## Ba2LiNaBr6 (P21/c)
HSE results
calculated bandgap: 5.87 eV

## CdZn4SeTe4 (R3m), -2.4% biaxial strain in the (10-10) plane
HISS results
calculated bandgap: 1.56 eV

## Pb2O3 (Cmcm)
HSE results
calculated bandgap: 1.88 eV

## Na3PaNp2Se6 (C2/m)
HSE results
calculated bandgap: 0.00 eV